1. Zr₂PtGe₂ (C2/m): r2SCAN meta-GGA density of states at the Fermi level with spin-orbit coupling 0.34 per eV per atom
2. La₂HfN₂S₂ (I4/mmm), valence-band holes: r2SCAN+SOC (remark: The undoped crystal's own electrons and holes change the coefficient by 10 μV/K or more up to 10¹⁸ per cm³ at 900 K, and the second set's often at heavier doping and lower temperature too. Those values hang on the gap, and on giving electrons and holes the same relaxation time. r2SCAN usually makes a gap too narrow. HSE06 gives these bands a gap of 1.62 eV) thermoelectric power (TEP) at 300 K with doping of 1e+18 per cubic centimetre 436 uV/K, thermoelectric power (TEP) at 300 K with doping of 1e+19 per cubic centimetre 246 uV/K, thermoelectric power (TEP) at 300 K with doping of 1e+20 per cubic centimetre 90 uV/K, thermoelectric power (TEP) at 300 K with doping of 1e+21 per cubic centimetre 29 uV/K
3. YIn₂SnSe₄ (P2/m): r2SCAN+rVV10 electric field gradient Vzz at Y 1.59 ×10²¹ V/m², asymmetry parameter of the electric field gradient at Y 0.74, electric field gradient Vzz at Sn 1.93 ×10²¹ V/m², asymmetry parameter of the electric field gradient at Sn 0.41
4. V6MnRh (Amm2): r2SCAN meta-GGA stiffness coefficient c44 56.5 GPa, stiffness coefficient c55 126 GPa, stiffness coefficient c66 58.7 GPa
5. Sr(OH)₂ (Pnma): PBE+D3 enthalpy of formation -1.91 eV per atom [observed: formation enthalpy = -959 kJ/mol (298 K)]
6. CaLaCrMoO₆ (Pc): r2SCAN+U mean atomic volume 12.0 Å3/atom
7. CV₂ (P3̄m1), chlorine substitutional on carbon (Cl_C), 1 out of 9: HSE06 hybrid DFT electronic DOS in a window of about ±0.4 eV centered on the Fermi energy 0.423 states/eV per atom
8. Sr₂MgPt₄In₃ (P4̄m2): r2SCAN meta-GGA D(EF) 0.45 per eV per atom
9. Ra₂Cu(PO₄)₂ (C2/m): r2SCAN meta-GGA energy above the ground-state hull 0.0 meV per atom, cohesive energy 5.43 eV per atom, volumetric mass density 5.30 g/cm3, ΔHf (incl. SOC) -2.631 eV per atom
10. thortveitite-type In₂Si₂O₇: HSE06 hybrid DFT theoretical VBM–CBM gap 4.72 eV
11. Fe₃Rh₁₂Ga (P4/mmm): r2SCAN meta-GGA m(Ga) -0.03 μ_B
12. Sc₃RhAl₃Si₂ (P6̄2m): r2SCAN meta-GGA n(Si 3p) per atom summed over filled states 3.2, Si 3p-band center vs. EF (occupied states) -3.39 eV
13. Sr₂V₂O₇ (C2/m), valence-band holes: HSE06+SOC thermoelectric power (TEP) at 300 K with doping of 1e+18 per cubic centimetre 664 uV/K, thermoelectric power (TEP) at 300 K with doping of 1e+19 per cubic centimetre 466 uV/K, thermoelectric power (TEP) at 300 K with doping of 1e+20 per cubic centimetre 273 uV/K, thermoelectric power (TEP) at 300 K with doping of 1e+21 per cubic centimetre 115 uV/K
14. Cs₃K₂AuSb₂ (R3̄m): r2SCAN+rVV10 shifted to the HSE06 gap theoretical E_onset − Eg 0.21 eV, photon energy at which the direct absorption coefficient reaches 10 μm⁻¹ 2.38 eV, linear absorption coefficient (direct transitions, 589 nm) 4.0 per μm, theoretical maximum power conversion efficiency of a 0.5 μm thick solar cell from direct absorption 19.4 %
15. CaFeOSe (Cmc2₁): r2SCAN meta-GGA K/μ 2.08, vl 5.02 km s⁻¹, vt 2.72 km s⁻¹, mean sound velocity vm 3.03 km s⁻¹, Debye temperature θD 340 K, minimal lattice thermal conductivity (k_min) 0.82 W/(m·K)
16. MgAl₂Se₄ (P4̄2m), gallium substitutional on aluminum (GaAl), 1 out of 8: DSH theoretical largest gap near EF 3.564 eV, theoretical energy gap between occupied and unoccupied states 3.564 eV
17. ScTi₂N₂ (R3̄m): r2SCAN meta-GGA electrical resistivity of a square nanowire 8 nm wide at 300 K (r2SCAN) 55.4 μΩ·cm
18. Mg2Mn2SnSb (P4mm): r2SCAN meta-GGA largest atomic magnetic moment 3.86 μ_B, Js 0.00 T, magnitude of the spin polarisation P at the Fermi energy 0.00 %, magnetic energy difference ΔE = E_other − EFM (lowest-energy other order) -25 meV per magnetic atom
19. SnO₂ glass, hydrogen substitutional on oxygen (HO), arithmetic mean over sites, Fermi level at EV, with respect to molecular H₂ and molecular O₂: HSE06 hybrid DFT (remark: this method failed its lab check; a learned potential made the glass) formation energy of the +1 charge state 0.00 eV
20. Tl2Sn3Se6 (C2/m): r2SCAN+rVV10 D(EF) 0.53 per eV per atom
21. K4SnPbSe2Te2 (Pm): PBEsol+D3(BJ) theoretical smallest direct gap 1.184 eV
22. film of Ga₂AsP(112) (P4̄m2) [zincblende (110)] on LaAlO₃(101̄4) (R3̄c): r2SCAN+rVV10 ideal work of separation (W_sep) 1.50 J m-2, shortest nearest-neighbor distance across the interface 1.95 Å, interfacial dipole energy 1.63 eV
23. SiSb₂Te₄ (R3̄m), R3̄m configuration, 40% heteroatomic pairs: HSE06 hybrid DFT theoretical VBM–CBM gap 0.42 eV
24. RuSbAs (Pmn21): GW (G₀W₀@r2SCAN) theoretical lowest direct bandgap 0.96 eV, VBM quasiparticle weight Z 0.75, Z(CBM) 0.74, theoretical band gap in the presence of spin-orbit coupling 0.59 eV, theoretical spin-orbit-corrected direct band-gap energy 0.94 eV
25. CaLa2S4 (I-42d): r2SCAN shifted to the HSE06 gap n(E ⊥ c) at 589 nm 2.68, index of refraction along c at a wavelength of 589 nm 2.71 [observed: CaLa2S4 (I-43d): refractive index = 2.6 (single crystal, long-wavelength electronic limit n_inf, extrapolated)]
26. FePd₃ (Pmmn): r2SCAN meta-GGA (remark: metallic, and in good metals electrons carry most of the heat) K/μ 3.76, vl 4.81 km s⁻¹, vt 2.13 km s⁻¹, mean sound velocity vm 2.40 km s⁻¹, Debye temperature θD 294 K, minimal lattice thermal conductivity (k_min) 0.85 W/(m·K)
27. MgGa₂GeN₄ (I4̄2m): DD-RSH-CAM with spin-orbit coupling theoretical VBM–CBM gap 4.00 eV
28. RbCdRuCl₆ (C2): r2SCAN+rVV10 energy above the ground-state hull 48 meV per atom, cohesive energy 3.20 eV per atom, volumetric mass density 3.27 g/cm3
29. HfZrTiPd₄As₄ (Pm): r2SCAN meta-GGA distance between the nearest palladium and arsenic atoms 2.47 Å, distance between the nearest titanium and arsenic atoms 2.53 Å, distance between the nearest hafnium and arsenic atoms 2.74 Å, distance between the nearest zirconium and arsenic atoms 2.76 Å
30. Cu2MgSnTe4 (I-42m), self-trapped hole: r2SCAN+rVV10 (remark: no self-trapped carrier was found) E_trap 0.00 eV
31. LiN (Immm): r2SCAN meta-GGA real dielectric function ε1(633 nm) -5.6, Im(ε) at 633 nm 9.6
32. ZnGeSe₂ (P3m1): r2SCAN+rVV10 electric field gradient Vzz at Zn 1.96 ×10²¹ V/m², asymmetry parameter of the electric field gradient at Zn 0.00, magnitude of e²qQ/h at the Zn site 5.77 MHz, highest pure quadrupole resonance frequency of zinc 1.73 MHz, electric field gradient Vzz at Ge -2.64 ×10²¹ V/m², asymmetry parameter of the electric field gradient at Ge 0.00